Computed values

Q: What does r2SCAN give for Ac3 Ge1 Zn1 (No. 12)?
A: The net spin magnetic moment including spin–orbit interaction is 0.73 μB per formula unit.

Q: What does r2SCAN give for Au3 Zr2 (No. 129)?
A: The net spin magnetic moment including spin–orbit interaction is 0.12 μB per formula unit.

Q: What does r2SCAN+rVV10 give for Rb2U3Se8 (C2/m)?
A: The net spin magnetic moment including spin–orbit interaction is 1.87 μB per formula unit.

Q: What does r2SCAN give for Au2 La5 Sn1 (No. 140)?
A: The net spin magnetic moment including spin–orbit interaction is 1.05 μB per formula unit.

Q: What does r2SCAN give for La8IrAg2 (C2/m)?
A: The net spin magnetic moment including spin–orbit interaction is 0.62 μB per formula unit.

Task: estimate the r2SCAN result for Sr5Rh2Sb (I4/mcm).
Answer: net spin magnetic moment including spin–orbit interaction 0.63 μB per formula unit

Task: estimate the r2SCAN+rVV10 result for Au1 Ba4 S3 (No. 47).
Answer: net spin magnetic moment including spin–orbit interaction 0.22 μB per formula unit

Task: estimate the r2SCAN result for Bi1 Sb1 Ti4 (No. 65).
Answer: net spin magnetic moment including spin–orbit interaction 1.65 μB per formula unit

Task: estimate the r2SCAN result for Au1 Ni2 Ta1 (No. 119).
Answer: net spin magnetic moment including spin–orbit interaction 0.21 μB per formula unit

Task: estimate the r2SCAN result for In1 Ni3 Te2 (No. 139).
Answer: net spin magnetic moment including spin–orbit interaction 1.01 μB per formula unit

Task: estimate the r2SCAN result for Bi3 S1 Sc5 (No. 193).
Answer: net spin magnetic moment including spin–orbit interaction 0.91 μB per formula unit

Task: estimate the r2SCAN result for Co7 Ge6 Hf4 (No. 229).
Answer: net spin magnetic moment including spin–orbit interaction 0.97 μB per formula unit

Q: What does r2SCAN give for Pt3 Y7 (No. 186)?
A: The net spin magnetic moment including spin–orbit interaction is 2.18 μB per formula unit.

Task: estimate the r2SCAN result for Au1 Ca8 Sn2 (No. 12).
Answer: net spin magnetic moment including spin–orbit interaction 0.99 μB per formula unit

Q: What does r2SCAN give for Pb3 Sc5 (No. 193)?
A: The net spin magnetic moment including spin–orbit interaction is 0.66 μB per formula unit.

Q: What does r2SCAN+rVV10 give for Sr8PtGa2 (C2/m)?
A: The net spin magnetic moment including spin–orbit interaction is 0.94 μB per formula unit.

Q: What does r2SCAN give for Ce2 Sn1 Zn5 (No. 63)?
A: The net spin magnetic moment including spin–orbit interaction is 1.98 μB per formula unit.

Task: estimate the r2SCAN result for N2 Sc7 Sn3 (No. 65).
Answer: net spin magnetic moment including spin–orbit interaction 0.81 μB per formula unit

Q: What does r2SCAN+U give for Mg1 Ni2 O6 Sb1 (No. 146)?
A: The net spin magnetic moment including spin–orbit interaction is 3.00 μB per formula unit.

Task: estimate the r2SCAN result for Bi1 Cu1 Y4 (No. 11).
Answer: net spin magnetic moment including spin–orbit interaction 1.68 μB per formula unit

Task: estimate the r2SCAN+rVV10 result for Au1 Sb2 Y5 (No. 62).
Answer: net spin magnetic moment including spin–orbit interaction 1.03 μB per formula unit

Task: estimate the r2SCAN+U result for K3 O9 U2 Zr1 (No. 156).
Answer: net spin magnetic moment including spin–orbit interaction 0.94 μB per formula unit